Computed values

NbSeO4 (space group P1, no. 1); HSE06+D3; total spin moment 0.00 μB per formula unit
NbTiLaO6 (space group P2_1/c, no. 14); r2SCAN meta-GGA; total spin moment 0.00 μB per formula unit
ZnFe2 (space group Immm, no. 71); r2SCAN meta-GGA; total spin moment 5.2 μB per formula unit
LaPb3CsTe5 (space group R3m, no. 160); r2SCAN+rVV10; total spin moment 0.00 μB per formula unit
Ag2FeO4 (space group Fddd); DFT (PBE); total spin moment 0.00 μB per formula unit
V2CN (space group R-3m, no. 166); r2SCAN meta-GGA; total spin moment 0.00 μB per formula unit
Co2Ni3Ru (space group P3m1, no. 156); BLYP (remark: another spin order may be lower); total spin moment 4.44 μB per formula unit
SnLa2S (space group P6_3/mmc, no. 194); r2SCAN+rVV10; total spin moment 0.00 μB per formula unit
AlSc4LiSe8 (space group F-43m, no. 216); r2SCAN meta-GGA; total spin moment 0.00 μB per formula unit
Co2USi2 (space group Fmmm, no. 69); HSE06 hybrid DFT (remark: doubtful: the run may have ended in a false, metastable or unconverged electronic or spin state); total spin moment 0.00 μB per formula unit
ZnCuO2 (space group P-6m2, no. 187); DFT (PBE) (remark: doubtful); total spin moment 0.18 μB per formula unit
Pd7Se6 (space group P4/mmm, no. 123); r2SCAN meta-GGA; total spin moment 0.00 μB per formula unit
Ti3RbN4 (space group R-3m, no. 166); r2SCAN meta-GGA; total spin moment 0.00 μB per formula unit
AlGeSe3 (space group R-3, no. 148); rev-vdW-DF2; total spin moment 0.00 μB per formula unit
SnCoFeMn (space group F-43m, no. 216); DFT (PBEsol) (remark: another spin order may be lower); total spin moment 4.09 μB per formula unit
RuCrCl6 (space group R3, no. 146); DFT (PBE) (remark: other calculations of this phase find no net moment); total spin moment 2.00 μB per formula unit
Rb5RhTeO2 (space group P4/mmm); r2SCAN+SOC (remark: another spin order may be lower); total spin moment 1.99 μB per formula unit
CuRh2O4 (space group I41/amd); HSE06 hybrid DFT; total spin moment 0.00 μB per formula unit
BiAgS2 (space group P6_3mc, no. 186); r2SCAN meta-GGA; total spin moment 0.00 μB per formula unit
Ca3La3Sb4 (space group Pmc21); r2SCAN meta-GGA (remark: the magnetic order is undecided); total spin moment 0.75 μB per formula unit
CdMgS2 (space group I-42d, no. 122); r2SCAN meta-GGA; total spin moment 0.00 μB per formula unit
CrGaP (space group P-62m, no. 189); RPBE (remark: another spin order may be lower); total spin moment 0.67 μB per formula unit
ScAlP2O8 (space group I-4m2, no. 119); r2SCAN meta-GGA; total spin moment 0.00 μB per formula unit
LiCoF4 (space group P21/c); PBE+U; total spin moment 0.00 μB per formula unit